First-principles data

| crystal | space group | functional | remark | result |
|---|---|---|---|---|
| Nb12BeAl4SiC6 | P-6 | r²SCAN | - | total spin moment per formula unit 0.00 μB |
| YMn2Al2C | P4/mmm | r²SCAN | other calculations of this phase find no net moment | magnetic moment 2.68 μB/formula unit |
| Sc10Sn3As3 | P-62m | r²SCAN | - | magnetic moment 0.00 μB/formula unit |
| SrYTe2 | R-3m | r²SCAN | - | total magnetic moment 0.00 μB per formula unit |
| EuY2ReC7 | Cmcm | PBE+U | another spin order may be lower | net moment per formula unit 7.88 μB |
| BaNpO3 | Pm-3m | HISS | other calculations of this phase find no net moment | net moment 3.0 μB/formula unit |
| Y3Sc2Al3O12 garnet | - | r²SCAN | - | magnetic moment 0.00 μB per formula unit |
| CrFeNi2 | P4mm | GGA-PBEsol | another spin order may be lower | net moment m per formula unit 2.46 Bohr magnetons |
| Sc2Pt | Pnma | r²SCAN | - | net moment 0.00 μB/formula unit |
| Na2TlTiCl6 | P1 | r2SCAN+U+rVV10 | - | total spin moment 1.0 μB per formula unit |
| CaAc2S4 | Pbam | r²SCAN | - | magnetic moment per formula unit 0.00 μB |
| RbNa3Pt2C4 | P-3m1 | r2SCAN+rVV10 | - | net magnetic moment 0.00 μB per formula unit |
| BaCuSnF6 | C2 | GGA-PBEsol | another spin order may be lower | net magnetic moment 1.00 μB per formula unit |
| RbRu2O6 | Fd-3m | r²SCAN | - | magnetic moment 0.00 μB per formula unit |
| Rh4CoAl5 | P4/mmm | r2SCAN+SOC | - | net moment 0.51 μB/formula unit |
| Ni2CoInBi | P3m1 | GGA-PBEsol | another spin order may be lower | net moment per formula unit 1.79 μB |
| Cs2MnAuF8 | C2/m | r2SCAN+U+rVV10 | - | net magnetic moment 0.00 μB per formula unit |
| cubic SrTiO3 | Pm-3m | GGA-PBE | - | total magnetic moment per formula unit 0.00 μB |
| SrCoGe | Pnma | r²SCAN | - | net moment 0.00 μB/formula unit |
| yttrium chromate(V) (YCrO4) | I41/amd | BLYP | - | magnetic moment 1.00 μB per formula unit |
| ZrTi2Nb | P4/mmm | r²SCAN | - | net magnetic moment 0.00 μB/formula unit |
| Na2NiSi2O6 | Fdd2 | r²SCAN | another spin order may be lower | net magnetic moment 2.00 μB per formula unit |
| NaAg2AlF6 | Fm-3m | GGA-PBE | - | net moment per formula unit 0.00 μB |
| Ag3Mn(PO4)2 | P-1 | r2SCAN+U | - | net moment m per formula unit 0.00 Bohr magnetons |